| Compound | Space group | System | Method | Remark | Formation energy from the elements [eV atom⁻¹] |
|---|---|---|---|---|---|
| Co6 Pd3 Rh1 | Amm2, no. 38 | - | r²SCAN | doubtful: it includes the strain energy of another functional's geometry | 0.02 |
| NiCu | Pnma | - | r²SCAN | - | 0.08 |
| Br4 Cs2 I2 Nb1 | I4/mmm, no. 139 | - | rSCAN | doubtful: it includes the strain energy of another functional's geometry | -1.51 |
| Cd1 O2 Sr1 | Fd3̄m, no. 227 | - | r²SCAN | - | -2.10 |
| Ag1 F6 Ge1 Tl1 | P312, no. 149 | - | r²SCAN | - | -2.23 |
| Hf1 Rh6 Zr5 | C2/m, no. 12 | - | r²SCAN | - | -0.90 |
| H1 Li1 Se1 | Ama2, no. 40 | - | LDA | - | -0.69 |
| LiZr2Cd5 | I4/mmm | - | r²SCAN | - | -0.18 |
| RbTlClF | P3m1 | - | r2SCAN+rVV10 | - | -2.02 |
| Sc5Ag4Cd | P4/mmm | - | optB86b-vdW | - | -0.30 |
| Co1 Cr2 Ir2 Ni1 | Pm, no. 6 | 1 + 1 superlattice | r²SCAN | - | 0.03 |
| KGaZrBr6 | P-31c | - | r2SCAN+rVV10 | - | -1.44 |